Computed values

W-Mo compound W5Mo7 (space group P2/m) by PET-OMat-S (machine-learned potential) → unit-cell volume 191.4 Å³, number of formula units Z 1
MnLiNaI3Br (space group P1) by HSE06 hybrid DFT → unit-cell volume (Z = 1) 282.1 Å³
InGeTe (space group R-3m) by optB86b-vdW → unit-cell volume (hexagonal axes) 566.3 Å³, number of formula units Z 6
Ca-Mg-Pt compound CaMg2Pt (space group Cmcm) by DFT (PBEsol) → unit-cell volume (Z = 4) 355.5 Å³
Ga2MgSe3Te (space group P1) by DFT-LDA → unit-cell volume 180.0 Å³, number of formula units Z 1, volume per atom 25.71 Å³
Pd-Cu-Au compound Pd3CuAu4 (space group Cmmm) by r2SCAN meta-GGA → unit-cell volume 253.6 Å³, number of atoms in the cell 16, volume per atom 15.85 Å³
ordered Zn0.25Cd0.75S (space group P-43m) by Stillinger-Weber (force field) → unit-cell volume 188.3 Å³, number of atoms in the cell 8
Zr8Co7Bi8 (space group Pm) by r2SCAN meta-GGA → unit-cell volume 469.7 Å³, number of formula units Z 1